DFT results

Ba2Zn2BiSbF2 (space group P4mm, #99) / r2SCAN (remark: doubtful) / lowest optical phonon frequency at Γ (imaginary shown as negative): 32.26 cm-1
scandium zirconium nitride (ScZr4N6) (space group C2/m, #12) / r2SCAN / magnetization M: 0.00 μB/atom